Computed values

Compound, Space group, Case, Method, Result
Cu2ZnSiTe2S2, "C2, No. 5", vacant sulfur site, r²SCAN with HSE06 band edges, (−/0) thermodynamic transition level above the valence band edge 1.10 eV; (−/0) thermodynamic transition level below the conduction band edge 0.68 eV; (2−/−) thermodynamic transition level above the valence band edge 1.50 eV; (2−/−) thermodynamic transition level below the conduction band edge 0.28 eV
Ba2GeS3F2, "Pnma, No. 62", T/K = 600, r2SCAN, frequency ω at which the normalized cumulative κ_L reaches 50% 40 1/cm; frequency ω at which the normalized cumulative κ_L reaches 90% 108 1/cm